DFT results

crystal, symmetry, system, functional, result
SrIr2Ge2, I4/mmm, -, r2SCAN, energy above the convex hull 0.0 meV per atom; E_coh 5.48 eV per atom; density of states at the Fermi energy 0.23 per eV per atom; unrenormalised electronic heat capacity coefficient 2.75 mJ/(mol K²); ρ 10.77 g/cm^3; E_form (SOC) -0.700 eV per atom
Sr2Ca3Sb3, P63/mcm, -, r²SCAN+rVV10, energy above the convex hull 27 meV per atom; E_coh 3.54 eV per atom; density of states at the Fermi energy 0.12 per eV per atom; unrenormalised electronic heat capacity coefficient 2.32 mJ/(mol K²); ρ 4.12 g/cm^3; E_form (SOC) -1.180 eV per atom
Mg3Ag4Ge, I4/mmm, -, r2SCAN, energy above the convex hull 101 meV per atom; E_coh 2.66 eV per atom; density of states at the Fermi energy 0.22 per eV per atom; unrenormalised electronic heat capacity coefficient 4.24 mJ/(mol K²); ρ 6.74 g/cm^3
MgInF3, C2/m, -, r²SCAN+rVV10, Cv (T = 50 K) 32.0 J/(mol K); Cv (T = 100 K) 59.0 J/(mol K); Cv (T = 200 K) 93.0 J/(mol K); Cv (T = 298 K) 107.5 J/(mol K); Cv (T = 600 K) 120.0 J/(mol K); Cv (T = 1000 K) 123.0 J/(mol K)
Co5Ni2In11, C2, "double counting: fixed, bands: pbesol, kelvin: 600", PBEsol+DMFT at 600 K with a fixed double counting, "minimum of the magnetic-ion character at the VBM and at the CBM (DMFT, 0 if gapless or if the gap is set by a wide band) 0.00 %; electronic heat capacity coefficient by DMFT 128 mJ/(mol K²)"
SnBiAsS, Pmm2, -, r²SCAN+rVV10, energy above the convex hull 75 meV per atom; E_coh 3.25 eV per atom; density of states at the Fermi energy 0.06 per eV per atom; unrenormalised electronic heat capacity coefficient 0.60 mJ/(mol K²); ρ 6.92 g/cm^3; E_form (SOC) -0.173 eV per atom
YSi3N5, P212121, -, r2SCAN, vibrational entropy at 50 K 5.4 J/(mol K); vibrational entropy at 100 K 23.4 J/(mol K); vibrational entropy at 200 K 69.3 J/(mol K); vibrational entropy at 298 K 115.2 J/(mol K); vibrational entropy at 600 K 229.5 J/(mol K); vibrational entropy at 1000 K 332.1 J/(mol K)
Zr5Ga2C3, R-3m, element: Ga, "PBEsol, harmonic, at constant volume", "constant-volume heat capacity at 298 K (PBEsol, harmonic approximation) 206 J/(mol K)"